Calculated properties

Task: estimate the DFT (PBEsol) result for tetragonal LaSeO [I4/mmm].
Answer: elastic constant C$_{13}$ 38.03 GPa, elastic constant C$_{33}$ 116.6 GPa, elastic constant C$_{44}$ 6.56 GPa and ν (Hill average) 0.359